Simulation summary

crystal  space group  functional  remark  result
SiV  Cmmm  PBE  -  unit-cell volume (4 atoms) 52.03 Å³
HfO$_{3}$Pu  Pnma  r²SCAN+U  -  unit cell volume (20 atoms) 271.8 Å³; volume per atom 13.59 Å³
Au$_{3}$PSSe$_{3}$  Cm  r²SCAN+D4+SOC  -  volume of the unit cell (Z = 2) 370.6 Å³
chalcopyrite CuInSe2  I-42d  PBE+D3  -  cell volume (16 atoms) 390.7 Å³
B$_{2}$Nb  Cmmm  PET-OMAD-S (machine-learned potential)  -  unit cell volume 54.66 Å³; number of atoms in the cell 6
NOV$_{6}$  R$\bar{3}$  HSE06  -  volume of the unit cell (hexagonal axes, Z = 3) 264.3 Å³
CsLiMgO$_{2}$  C2/m  LDA  -  volume of the unit cell (Z = 4) 287.0 Å³
O$_{3}$Sr$_{2}$Zn  C2/c  r²SCAN  -  unit cell volume (Z = 8) 724.3 Å³; volume per atom 15.09 Å³
Ba6IrO  P-31m  r²SCAN+rVV10  -  cell volume (Z = 1) 377.2 Å³
CoHf$_{5}$Si$_{4}$  P4/mnc  r²SCAN  -  cell volume (Z = 2) 339.4 Å³
O$_{4}$SbTa  Cc  HSE06  -  conventional cell volume (Z = 4) 328.6 Å³
CsRbLi2HfSe4  P2  HSE06  -  cell volume V 284.8 Å³; number of atoms in the cell 9
Nb$_{4}$NiP  P4/nbm  r²SCAN  -  unit cell volume 187.3 Å³; number of formula units Z 2
Al$_{7}$Ga$_{3}$  C2/m  r²SCAN  -  conventional cell volume 324.6 Å³; number of atoms in the cell 20; volume per atom 16.23 Å³
Al$_{2}$MgSr$_{2}$  Immm  r²SCAN  -  volume of the unit cell (10 atoms) 302.9 Å³; volume per atom 30.29 Å³
LuPo$_{2}$Rb  R$\bar{3}$m  r²SCAN  -  conventional cell volume (hexagonal axes) 467.4 Å³; number of atoms in the cell 12
HfSbY  I4/mmm  GAM  -  cell volume 299.7 Å³; number of atoms in the cell 12; volume per atom 24.98 Å³
Al$_{4}$CuPtTa$_{2}$  Cmmm  PBE  -  unit-cell volume (16 atoms) 254.4 Å³
AsCs$_{4}$P$_{3}$Si$_{2}$  Cm  r²SCAN  -  volume of the unit cell 682.2 Å³; number of atoms in the cell 20
Ge$_{2}$O$_{7}$Tl$_{2}$  Fd$\bar{3}$m  r²SCAN  -  cell volume (88 atoms) 975.0 Å³
Rb2VCl3F  Immm  MACE-MPA-0 (machine-learned potential)  not the ground state  unit cell volume (14 atoms) 372.1 Å³
HfSSe  P3m1  PBE+D3(BJ)  -  cell volume V 68.58 Å³; number of formula units Z 1
H$_{2}$KNa  P4/mmm  PBEsol  -  cell volume 72.52 Å³; number of atoms in the cell 4
Ba2Ac2O4IBr  Amm2  BEEF-vdW  -  cell volume 552.5 Å³; number of formula units Z 2; volume per atom 27.62 Å³
Gd3Co  Pnma  r²SCAN  -  unit cell volume 427.8 Å³; number of formula units Z 4
HfNi$_{4}$Ru  F$\bar{4}$3m  PBEsol  -  unit-cell volume 294.3 Å³; number of formula units Z 4
N$_{12}$OP$_{6}$Zn$_{4}$  I$\bar{4}$3m  r²SCAN  -  unit cell volume (46 atoms) 516.6 Å³; volume per atom 11.23 Å³
Ba$_{2}$Ca$_{2}$Cl$_{4}$FH$_{7}$Sr$_{2}$  Pmm2  r²SCAN  -  unit cell volume 338.8 Å³; number of formula units Z 1
Al$_{5}$Co$_{2}$Ta  I4/mmm  PBEsol  -  unit cell volume (Z = 2) 215.3 Å³; volume per atom 13.46 Å³
P2O3  R3m  r²SCAN+D3(BJ)  -  cell volume V (hexagonal axes, Z = 3) 249.4 Å³; volume per atom 16.63 Å³
AlIn$_{5}$P$_{4}$Sb$_{2}$  Cm  SOGGA  -  unit-cell volume 650.5 Å³; number of atoms in the cell 24; volume per atom 27.10 Å³
BrMg$_{8}$RbSe$_{8}$  Pmc2$_{1}$  r²SCAN  -  cell volume V (36 atoms) 995.0 Å³